{"compound": "HfSiCSn", "space_group": "P3m1", "method": "MACE-MPA-0 (machine-learned potential)", "unit-cell volume [Å³]": 74.75, "number of formula units Z": 1, "volume per atom [Å³]": 18.69}
{"compound": "orthorhombic WVTa4", "space_group": "Pmma", "method": "r2SCAN", "unit-cell volume (Z = 2) [Å³]": 203.1}
{"compound": "monoclinic CuNiSe2S2", "space_group": "P2/m", "method": "PBE", "unit-cell volume (6 atoms) [Å³]": 108.9, "volume per atom [Å³]": 18.16}
{"compound": "monoclinic AgYCa2Se4", "space_group": "P2/m", "method": "MS-PBEl", "unit-cell volume (8 atoms) [Å³]": 206.1}
{"compound": "orthorhombic PbVO5SeF", "space_group": "Pbca", "method": "r2SCAN+D3", "unit-cell volume (72 atoms) [Å³]": 1024}
{"compound": "tetragonal NbLaSi", "space_group": "P4/nmm", "method": "r2SCAN", "unit-cell volume [Å³]": 140.5, "number of formula units Z": 2, "volume per atom [Å³]": 23.41}
{"compound": "monoclinic Al3Ag5", "space_group": "C2", "method": "LDA", "unit-cell volume [Å³]": 249.7, "number of atoms in the cell": 16, "volume per atom [Å³]": 15.61}
{"compound": "trigonal MoTiN", "space_group": "P3m1", "method": "PBEsol", "unit-cell volume (3 atoms) [Å³]": 35.88, "volume per atom [Å³]": 11.96}
{"compound": "monoclinic PuCuLiS3", "space_group": "P2_1/m", "method": "r2SCAN", "unit-cell volume (Z = 2) [Å³]": 227.2, "volume per atom [Å³]": 18.93}
{"compound": "monoclinic AlLu3SrSiO9", "space_group": "P2_1/c", "method": "r2SCAN", "unit-cell volume (Z = 4) [Å³]": 793.8}
{"compound": "hexagonal platinum monoboride", "space_group": "P6_3/mmc", "method": "HISS", "unit-cell volume [Å³]": 43.11, "number of formula units Z": 2, "volume per atom [Å³]": 10.78}
{"compound": "Sr4Bi2O", "space_group": "I4/mmm", "method": "r2SCAN", "unit-cell volume [Å³]": 443.1, "number of atoms in the cell": 14, "volume per atom [Å³]": 31.65}
{"compound": "Fe6AlInC2", "space_group": "Fm-3m", "method": "PBEsol", "unit-cell volume [Å³]": 425.4, "number of formula units Z": 4, "volume per atom [Å³]": 10.64}
{"compound": "Pt4B3", "space_group": "C2/c", "method": "PBEsol", "unit-cell volume [Å³]": 333.6, "number of formula units Z": 4}
{"compound": "Bi2Pt3Te4", "space_group": "P-3m1", "method": "r2SCAN+D4", "unit-cell volume (Z = 1) [Å³]": 230.3}
{"compound": "hexagonal InMg2", "space_group": "P-62m", "method": "r2SCAN", "unit-cell volume [Å³]": 203.7, "number of atoms in the cell": 9}
{"compound": "orthorhombic Ru3NbO8", "space_group": "Cmmm", "method": "PBE", "unit-cell volume (24 atoms) [Å³]": 263.4}
{"compound": "monoclinic InCu2Te3", "space_group": "Cc", "method": "r2SCAN+rVV10", "unit-cell volume [Å³]": 668.2, "number of atoms in the cell": 24}
{"compound": "monoclinic In2TlCsBr4", "space_group": "P2/m", "method": "PBEsol", "unit-cell volume [Å³]": 299.8, "number of formula units Z": 1}
{"compound": "triclinic Au3HSe2O8", "space_group": "P-1", "method": "r2SCAN", "unit-cell volume (Z = 1) [Å³]": 217.4}
{"compound": "monoclinic sodium hydroselenide", "space_group": "Cc", "method": "PET-OMAD-S (machine-learned potential)", "unit-cell volume [Å³]": 289.2, "number of atoms in the cell": 12, "volume per atom [Å³]": 24.10}
{"compound": "rhombohedral GeBi2Te4", "space_group": "R-3m", "method": "SCAN+rVV10", "unit-cell volume (hexagonal axes, Z = 3) [Å³]": 670.4, "volume per atom [Å³]": 31.93}
{"compound": "trigonal NbZrHfN3", "space_group": "P3m1", "method": "r2SCAN+SOC", "unit-cell volume (12 atoms) [Å³]": 137.4}
{"compound": "orthorhombic Al3Ga4P2As5", "space_group": "Imm2", "method": "PBEsol", "unit-cell volume (Z = 2) [Å³]": 617.2}